According to r2SCAN meta-GGA, YPtCuGe2 (I-4m2) has a L* value of 74, an a* coordinate in CIELAB color space of 3, a CIELAB b* of 3 and a chroma C* of 4.
According to r2SCAN meta-GGA, NiCuZnAl (P4mm) has a L* value of 72, an a* coordinate in CIELAB color space of 13, a CIELAB b* of -1 and a chroma C* of 14.
At the r2SCAN+rVV10 level, GaSnSe2 (I4/mcm) shows a L* value of 63, an a* coordinate in CIELAB color space of -1, a CIELAB b* of 2 and a chroma C* of 2.
At the r2SCAN meta-GGA level, NbV3Ga2 (C2/m) shows a L* value of 79, an a* coordinate in CIELAB color space of 1, a CIELAB b* of 0.00 and a chroma C* of 1.
According to r2SCAN+rVV10, La4SeS3 (Cmmm) has a L* value of 62, an a* coordinate in CIELAB color space of 30, a CIELAB b* of 18 and a chroma C* of 35.
According to r2SCAN meta-GGA, Sc4GeSe2S (P2/m) has a L* value of 66, an a* coordinate in CIELAB color space of -5, a CIELAB b* of 6 and a chroma C* of 8.
According to r2SCAN meta-GGA, La2Pd5Sn2 (P4/mmm) has a L* value of 76, an a* coordinate in CIELAB color space of 6, a CIELAB b* of 4 and a chroma C* of 7.
According to r2SCAN+rVV10, LaBiSb (Cmce) has a L* value of 71, an a* coordinate in CIELAB color space of 3, a CIELAB b* of -2 and a chroma C* of 3.
According to r2SCAN meta-GGA, BaSrMgAl (F-43m) has a L* value of 84, an a* coordinate in CIELAB color space of -5, a CIELAB b* of 2 and a chroma C* of 5.
According to r2SCAN meta-GGA, Mg2Pd3 (C2/m) has a L* value of 83, an a* coordinate in CIELAB color space of 0.00, a CIELAB b* of 5 and a chroma C* of 5.
According to r2SCAN meta-GGA, In3Sn2 (R-3m) has a L* value of 95, an a* coordinate in CIELAB color space of 0.00, a CIELAB b* of 0.00 and a chroma C* of 0.00.
At the r2SCAN meta-GGA level, CoZn4 (I4/m) shows a L* value of 82, an a* coordinate in CIELAB color space of 2, a CIELAB b* of -3 and a chroma C* of 3.
At the r2SCAN meta-GGA level, Sr3Ir4Zn4 (I-43m) shows a L* value of 84, an a* coordinate in CIELAB color space of -1, a CIELAB b* of 12 and a chroma C* of 12.
According to r2SCAN meta-GGA, ZrZn2Ga (P4/mmm) has a L* value of 74, an a* coordinate in CIELAB color space of -6, a CIELAB b* of -5 and a chroma C* of 7.
At the r2SCAN meta-GGA level, Sc6SnP2S3 (C2/m) shows a L* value of 67, an a* coordinate in CIELAB color space of 0.00, a CIELAB b* of 3 and a chroma C* of 3.
According to r2SCAN meta-GGA, Sr2Ag3Sn4Ge (P-4m2) has a L* value of 78, an a* coordinate in CIELAB color space of -1, a CIELAB b* of 0.00 and a chroma C* of 1.
According to r2SCAN meta-GGA, Nb2GeSiSb2 (P-4m2) has a L* value of 76, an a* coordinate in CIELAB color space of 0.00, a CIELAB b* of -5 and a chroma C* of 5.
At the r2SCAN meta-GGA level, U2Co2Sn (P4/mbm) shows a L* value of 80, an a* coordinate in CIELAB color space of 0.00, a CIELAB b* of 2 and a chroma C* of 2.
According to r2SCAN meta-GGA, Ba2In6Ga3 (P-62m) has a L* value of 84, an a* coordinate in CIELAB color space of 0.00, a CIELAB b* of -2 and a chroma C* of 2.
At the r2SCAN meta-GGA level, ZnInGa2 (P4/mmm) shows a L* value of 97, an a* coordinate in CIELAB color space of 0.00, a CIELAB b* of 0.00 and a chroma C* of 0.00.
According to r2SCAN meta-GGA, CePrN2 (R-3m) has a L* value of 58, an a* coordinate in CIELAB color space of 14, a CIELAB b* of 2 and a chroma C* of 14.
At the r2SCAN meta-GGA level, MoNi9In2 (P4/mmm) shows a L* value of 84, an a* coordinate in CIELAB color space of -1, a CIELAB b* of 2 and a chroma C* of 2.
At the r2SCAN meta-GGA level, Cu3Au12In (P4/mmm) shows a L* value of 81, an a* coordinate in CIELAB color space of 16, a CIELAB b* of 11 and a chroma C* of 19.
According to r2SCAN+rVV10, La6AsP5 (C2/m) has a L* value of 63, an a* coordinate in CIELAB color space of 3, a CIELAB b* of 1 and a chroma C* of 3.
At the r2SCAN meta-GGA level, Cu3ZnGe (R-3m) shows a L* value of 88, an a* coordinate in CIELAB color space of 1, a CIELAB b* of 6 and a chroma C* of 6.
According to r2SCAN meta-GGA, YbCuGe (P63/mmc) has a L* value of 83, an a* coordinate in CIELAB color space of -1, a CIELAB b* of 9 and a chroma C* of 9.
According to r2SCAN meta-GGA, BaMgAu2Ga2 (P-3m1) has a L* value of 76, an a* coordinate in CIELAB color space of 6, a CIELAB b* of 4 and a chroma C* of 7.
At the r2SCAN+rVV10 level, Ba6Bi2ON (Fm-3m) shows a L* value of 63, an a* coordinate in CIELAB color space of -2, a CIELAB b* of -2 and a chroma C* of 3.
According to r2SCAN meta-GGA, LaAuSi3 (I4mm) has a L* value of 82, an a* coordinate in CIELAB color space of -1, a CIELAB b* of 1 and a chroma C* of 1.
At the r2SCAN meta-GGA level, Pd2PtSb (F-43m) shows a L* value of 74, an a* coordinate in CIELAB color space of 14, a CIELAB b* of 4 and a chroma C* of 14.
According to r2SCAN meta-GGA, Sc2MgAu2Zn2Al (P-4m2) has a L* value of 75, an a* coordinate in CIELAB color space of 5, a CIELAB b* of 5 and a chroma C* of 7.
According to r2SCAN meta-GGA, Pd3Ag4Au4 (Amm2) has a L* value of 79, an a* coordinate in CIELAB color space of 1, a CIELAB b* of 4 and a chroma C* of 4.